When Ra2UO4 (Pbam) is calculated with HSE06, the computed minimum direct energy gap is 1.53 eV.